Calculated properties

SevenNet-l3i5 (machine-learned potential) predicts that NbTaRu4 (space group Amm2) has an enthalpy of formation of -0.2 eV atom⁻¹.